First-principles data

## NiZr4Si (P4/mcc)
r²SCAN results
volume per atom: 19.0 Å³/atom

## V2O5 (Pnma)
r²SCAN+rVV10 shifted to the HSE06 gap results
RI at 589 nm (along a): 2.16
index of refraction for b-polarized light (589 nm): 2.13
RI at 589 nm (along c): 2.13
observed: V2O5 (Pmmn): refractive index = 2.42

## Sn2Li2S3 (C2/m)
r²SCAN+rVV10 results
volume per atom: 21.3 Å³/atom

## SrMgNiZn2 (Imm2)
r²SCAN results
principal EFG component Vzz at the Sr site: 4.35 ×10²¹ V/m²
(Vxx − Vyy)/Vzz at the Sr site: 0.45
unsigned quadrupole coupling constant (QCC) of Sr: 32.0 MHz
highest zero-field quadrupole resonance frequency of the Sr nuclei: 5.25 MHz
principal EFG component Vzz at the Mg site: -0.59 ×10²¹ V/m²
(Vxx − Vyy)/Vzz at the Mg site: 0.83

## Fm-3m Al(111) on Fdd2 PdF4(100)
r²SCAN+rVV10 results
remark: this method failed a lab check: work of separation
work of separation: 2.55 J/m2

## In3Ni2La4 (P2/m)
r²SCAN results
volume per atom: 26.5 Å³/atom

## Co3Y3Ge (Cmcm)
HSE results
remark: doubtful: it relaxed to a cell whose proportions differ from the given one's by over 8%
volume per atom: 18.3 Å³/atom

## CsCl-type LaIn
GGA-PBEsol results
calculated band gap: 0.00 eV

## MgNiCoMn (F-43m)
r²SCAN results
remark: without LO-TO splitting
maximum zone-center phonon frequency (no LO-TO splitting): 342 cm-1

## CrBaCsCl6 (P312)
HSE results
calculated Eg (direct): 4.38 eV

## PuMnNa2S4 (P2/m)
r²SCAN results
E_form: -1.52 eV per atom

## Al6AgTi (P4/mmm)
GGA-PBEsol results
E_form: -0.14 eV per atom

## CrPHS (R3m)
HSE results
calculated band gap: 1.20 eV

## VP4O12 (C2/c)
r²SCAN+U results
electron effective mass along the a axis: 43 m_e

## Ga2PdI8 (C2/m)
r²SCAN+rVV10 results
electron effective mass me* along the b direction: 2.5 m_e
electron effective mass me* at 9° to [101]: 4.6 m_e
electron effective mass me* at 24° to [10−1]: 27 m_e

## ZrYAs (P4/nmm)
r²SCAN results
400–700 nm absorption cross section per volume of a sphere in water in the small-particle limit: 15 μm²/μm³
700–1350 nm absorption cross section per volume of a sphere in water in the small-particle limit: 6.7 μm²/μm³

## UPbNa2F8 (Pmmm)
r²SCAN+U shifted to the HSE06 gap results
static index of refraction (electronic only): 1.57
ε∞: 2.47
real part of the complex refractive index at 589 nm: 1.59
optical birefringence (λ → ∞): 0.025
birefringence Δn at 589 nm: 0.028
Abbe number: 53

## CrB-type NbB
r²SCAN results
twice the first moment of the Eliashberg function α²F(ω): 475.6 meV²
ω_log (r2SCAN, with any SOC correction): 35.0 meV

## CsBiIn2Cl6 (R3)
r²SCAN+rVV10 shifted to the HSE06 gap results
direct absorption onset at α = 1 μm⁻¹: 3.59 eV
calculated absorption onset relative to the band gap: 0.09 eV
direct absorption onset at α = 10 μm⁻¹: 4.08 eV
coefficient of direct absorption for 589 nm light: 0.00 per μm
ideal solar cell efficiency η (thickness L = 0.5 μm, direct absorption): 0.9 %

## huntite-type YGa3B4O12, (11-23) surface plane
r²SCAN results
surface formation energy: 1.16 J/m2

## La3PI3 (I4132)
r²SCAN+rVV10 results
real part of the dielectric function at 633 nm: 1.2
Im(ε) at 633 nm: 2.7

## BiAuO2 (C2/m)
GGA-PBEsol results
volume per atom: 17.7 Å³/atom

## Ti2CoIr2AgAl2 (P-4m2)
r²SCAN results
unsigned quadrupole coupling constant (QCC) of Al: 0.353 MHz
highest zero-field quadrupole resonance frequency of the Al nuclei: 0.095 MHz

## TiHfO4 (P1), free carriers (electrons)
r²SCAN + spin-orbit coupling results
remark: The electrons are so heavy that they may hop rather than move in bands, which the calculation assumes
900 K Seebeck coefficient when doped to 1e+18 carriers per cubic centimeter: -804 μV K⁻¹
900 K Seebeck coefficient when doped to 1e+19 carriers per cubic centimeter: -606 μV K⁻¹
900 K Seebeck coefficient when doped to 1e+20 carriers per cubic centimeter: -407 μV K⁻¹
900 K Seebeck coefficient when doped to 1e+21 carriers per cubic centimeter: -209 μV K⁻¹